Within r²SCAN, La2Pt9In in Cmmm is found to have an E<sub>form</sub> of -0.87 eV per atom.

Within PBEsol, KHgBiF6 in P-6 is found to have an E<sub>form</sub> of -2.20 eV per atom.